First-principles data

Crystal	Space group	System	Method	Result
EuI2	Pbca	at 300 K	r2SCAN+rVV10	wavenumber below which modes carry 50% of the heat in a polycrystal with 100 nm grains 27 cm⁻¹; wavenumber below which modes carry 90% of the heat in a polycrystal with 100 nm grains 79 cm⁻¹
Rb2YPuO4	P2/m	-	r2SCAN	energy above the ground-state hull 15 meV atom⁻¹; cohesion energy 5.34 eV/atom; theoretical density 6.63 g cm⁻³; E$_{form}$ (SOC) -2.802 eV/atom